MS-B86bl predicts that a (10-11) film of IrRh2In4 (about 8 Å thick, orientation given in the ordered crystal's axes, with aluminum in place of the outermost indium) has a work function of 4.1 eV.